First-principles data

| Compound | Symmetry | Functional | Result |
|---|---|---|---|
| InGaSn | I4mm | r2SCAN | unscreened Drude plasma energy 9.60 eV; lowest principal unscreened plasma frequency 7.85 eV; first (lowest) plasmon energy 12.48 eV; Q_LSP (−ε′/ε″) at 633 nm 2.3; solar absorptivity of the opaque material 11 %; luminous transmittance of a 10 nm thick film 11 % |
| Hf2AlGe4 | No. 115 | r2SCAN | unscreened Drude plasma energy 3.89 eV; lowest principal unscreened plasma frequency 2.27 eV; first (lowest) plasmon energy 17.87 eV; solar absorptivity of the opaque material 42 %; luminous transmittance of a 10 nm thick film 19 %; hyperbolic spectral bandwidth Δ(ħω) 0.03 eV |
| Tb2Ni2Sn | P4/mbm | r2SCAN | unscreened Drude plasma energy 4.02 eV; lowest principal unscreened plasma frequency 3.32 eV; first (lowest) plasmon energy 14.84 eV; Q_LSP (−ε′/ε″) at 633 nm 0.16; solar absorptivity of the opaque material 41 %; luminous transmittance of a 10 nm thick film 25 % |
| Ru2Zn6Ge | No. 12 | r2SCAN | unscreened Drude plasma energy 4.37 eV; lowest principal unscreened plasma frequency 2.75 eV; first (lowest) plasmon energy 15.69 eV; solar absorptivity of the opaque material 44 %; luminous transmittance of a 10 nm thick film 23 %; hyperbolic spectral bandwidth Δ(ħω) 0.00 eV |
| CaPd3P2 | No. 12 | r2SCAN | unscreened Drude plasma energy 3.46 eV; lowest principal unscreened plasma frequency 3.13 eV; first (lowest) plasmon energy 16.61 eV; Q_LSP (−ε′/ε″) at 633 nm 0.63; solar absorptivity of the opaque material 42 %; luminous transmittance of a 10 nm thick film 46 % |
| Sr2MgCu3Sn4 | P-4m2 | r2SCAN | unscreened Drude plasma energy 4.77 eV; lowest principal unscreened plasma frequency 3.57 eV; first (lowest) plasmon energy 12.28 eV; Q_LSP (−ε′/ε″) at 633 nm 0.18; solar absorptivity of the opaque material 42 %; luminous transmittance of a 10 nm thick film 42 % |
| Mg6IrCu5 | No. 65 | r2SCAN | unscreened Drude plasma energy 6.42 eV; lowest principal unscreened plasma frequency 6.19 eV; first (lowest) plasmon energy 14.09 eV; Q_LSP (−ε′/ε″) at 633 nm 1.1; solar absorptivity of the opaque material 22 %; luminous transmittance of a 10 nm thick film 28 % |
| Sr2Ni4SnGe3 | No. 115 | r2SCAN | unscreened Drude plasma energy 4.41 eV; lowest principal unscreened plasma frequency 3.03 eV; first (lowest) plasmon energy 14.30 eV; Q_LSP (−ε′/ε″) at 633 nm 0.63; solar absorptivity of the opaque material 39 %; luminous transmittance of a 10 nm thick film 43 % |
| Zr6Os7Al16 | No. 225 | r2SCAN | unscreened Drude plasma energy 2.09 eV; first (lowest) plasmon energy 19.25 eV; Q_LSP (−ε′/ε″) at 633 nm 0.06; solar absorptivity of the opaque material 41 %; luminous transmittance of a 10 nm thick film 25 %; average interband contribution to Im(ε) in the 800–2500 nm range 51 |
| BaAu2GaGe | No. 129 | r2SCAN | unscreened Drude plasma energy 4.67 eV; lowest principal unscreened plasma frequency 4.09 eV; first (lowest) plasmon energy 11.68 eV; Q_LSP (−ε′/ε″) at 633 nm 0.23; solar absorptivity of the opaque material 40 %; luminous transmittance of a 10 nm thick film 28 % |
| Ti2CrNi | No. 225 | r2SCAN | unscreened Drude plasma energy 3.11 eV; first (lowest) plasmon energy 9.87 eV; Q_LSP (−ε′/ε″) at 633 nm 0.07; solar absorptivity of the opaque material 37 %; luminous transmittance of a 10 nm thick film 18 %; average interband contribution to Im(ε) in the 800–2500 nm range 62 |
| Zr3In | No. 139 | r2SCAN | unscreened Drude plasma energy 3.68 eV; lowest principal unscreened plasma frequency 2.37 eV; first (lowest) plasmon energy 15.49 eV; solar absorptivity of the opaque material 41 %; luminous transmittance of a 10 nm thick film 19 %; hyperbolic spectral bandwidth Δ(ħω) 0.00 eV |
| NbNiCu | No. 191 | r2SCAN | unscreened Drude plasma energy 5.19 eV; lowest principal unscreened plasma frequency 4.88 eV; first (lowest) plasmon energy 14.93 eV; solar absorptivity of the opaque material 37 %; luminous transmittance of a 10 nm thick film 12 %; hyperbolic spectral bandwidth Δ(ħω) 0.00 eV |
| BaAl2 | C2/m | r2SCAN | unscreened Drude plasma energy 3.17 eV; lowest principal unscreened plasma frequency 2.37 eV; first (lowest) plasmon energy 10.61 eV; solar absorptivity of the opaque material 50 %; luminous transmittance of a 10 nm thick film 25 %; hyperbolic spectral bandwidth Δ(ħω) 0.00 eV |
| HfPdAuIn | F-43m | r2SCAN | unscreened Drude plasma energy 5.25 eV; first (lowest) plasmon energy 12.68 eV; Q_LSP (−ε′/ε″) at 633 nm 0.16; solar absorptivity of the opaque material 45 %; luminous transmittance of a 10 nm thick film 35 %; average interband contribution to Im(ε) in the 800–2500 nm range 24 |
| Sr2CaRh4Sb3 | No. 115 | r2SCAN | unscreened Drude plasma energy 2.69 eV; lowest principal unscreened plasma frequency 2.58 eV; first (lowest) plasmon energy 13.44 eV; solar absorptivity of the opaque material 49 %; luminous transmittance of a 10 nm thick film 36 %; hyperbolic spectral bandwidth Δ(ħω) 0.00 eV |